When Ge3Sn8C3 (No. 8) is calculated with DFT (PBE), the unit cell volume is 679.1 Å³, the number of formula units Z is 2 and the volume per atom is 24.25 Å³.

When Ba6Ag5 (No. 12) is calculated with r2SCAN meta-GGA, the unit cell volume (Z = 4) is 1726 Å³.

We ran r2SCAN meta-GGA on Li2MgSi (No. 194) and found that its unit cell volume is 144.4 Å³ and its number of formula units Z is 2.

When In3AsSb2 (P3m1) is calculated with SevenNet-0 (machine-learned potential), the unit cell volume (6 atoms) is 205.1 Å³.

We ran r2SCAN meta-GGA on γ-Si3N4 (Fd-3m) and found that its unit cell volume (Z = 8) is 462.0 Å³ and its volume per atom is 8.250 Å³.

When MnVO3-II is calculated with r2SCAN meta-GGA, the unit cell volume (Z = 4) is 196.2 Å³ and the volume per atom is 9.810 Å³.

When Pd4CuNiIn6 (No. 139) is calculated with MACE-MPA-0 (machine-learned potential), the unit cell volume (24 atoms) is 416.6 Å³ and the volume per atom is 17.36 Å³.

When Pd5Te (No. 12) is calculated with r2SCAN+rVV10, the unit cell volume is 383.3 Å³ and the number of formula units Z is 4.

When Y4GeBiSe2 (No. 74) is calculated with PET-MAD-S 1.6 (machine-learned potential), the unit cell volume (Z = 4) is 846.4 Å³.

When CaSeO4 (No. 46) is calculated with r2SCAN meta-GGA, the unit cell volume (24 atoms) is 374.4 Å³.

We ran r2SCAN meta-GGA on SnPTe3 (No. 11) and found that its unit cell volume is 312.0 Å³ and its number of atoms in the cell is 10.

We ran DFT (PBEsol) on Pd2Ni3 (No. 71) and found that its unit cell volume (10 atoms) is 122.6 Å³ and its volume per atom is 12.26 Å³.

When In2Te3 (No. 44) is calculated with DFT (PBE), the unit cell volume is 382.4 Å³ and the number of atoms in the cell is 10.

We ran MS0 on ordered MgS0.6Te0.4 (No. 44) and found that its unit cell volume (20 atoms) is 531.4 Å³.

When CuGeNO (No. 26) is calculated with mBEEF, the unit cell volume is 107.5 Å³, the number of atoms in the cell is 8 and the volume per atom is 13.43 Å³.

When In3Ga4AlSb8 (No. 6) is calculated with DFT-LDA, the unit cell volume is 480.7 Å³, the number of formula units Z is 1 and the volume per atom is 30.04 Å³.

When MgGeAs2 (No. 122) is calculated with optB86b-vdW, the unit cell volume is 399.4 Å³ and the number of formula units Z is 4.

We ran r2SCAN meta-GGA on LaPr3PdCu3 (No. 25) and found that its unit cell volume (Z = 1) is 196.9 Å³.

We ran r2SCAN meta-GGA on PrAgAl2 (No. 166) and found that its unit cell volume (hexagonal axes, 36 atoms) is 748.1 Å³.

We ran HSEsol on PdZnAs (No. 216) and found that its unit cell volume (Z = 4) is 203.1 Å³.

We ran r2SCAN meta-GGA on Tl2Pb2OsO6 (No. 12) and found that its unit cell volume is 400.8 Å³ and its number of atoms in the cell is 22.

We ran r2SCAN meta-GGA on V5SiB2 (No. 140) and found that its unit cell volume (32 atoms) is 354.2 Å³.

When Li6F5Br (P2/m) is calculated with PET-OMAD-S (machine-learned potential), the unit cell volume is 130.2 Å³, the number of formula units Z is 1 and the volume per atom is 10.85 Å³.

We ran MACE-MPA-0 (machine-learned potential) on Ti2WCr3 (No. 123) and found that its unit cell volume is 84.43 Å³ and its number of atoms in the cell is 6.

We ran r2SCAN meta-GGA on MgTi3Ru4 (No. 166) and found that its unit cell volume (hexagonal axes) is 345.9 Å³, its number of formula units Z is 3 and its volume per atom is 14.41 Å³.

We ran r2SCAN meta-GGA on Ba2LuIn3O8 (No. 26) and found that its unit cell volume is 402.1 Å³ and its number of atoms in the cell is 28.

We ran DFT-LDA on ScYAl2O6 (I-42m) and found that its unit cell volume (20 atoms) is 188.1 Å³.

When NaPb3 (No. 221) is calculated with MACE-MPA-0 (machine-learned potential), the unit cell volume is 119.3 Å³ and the number of formula units Z is 1.

When Ta3HgP2S2 (No. 187) is calculated with r2SCAN meta-GGA, the unit cell volume is 152.1 Å³, the number of atoms in the cell is 8 and the volume per atom is 19.01 Å³.

We ran DFT (PBE) on PbCaHf2O6 (No. 121) and found that its unit cell volume is 272.1 Å³ and its number of atoms in the cell is 20.

When Zn3Tl2Se6 (No. 146) is calculated with WC, the unit cell volume (hexagonal axes) is 856.9 Å³, the number of atoms in the cell is 33 and the volume per atom is 25.97 Å³.

When SnO2 (No. 65) is calculated with HSE06 hybrid DFT, the unit cell volume (24 atoms) is 312.5 Å³ and the volume per atom is 13.02 Å³.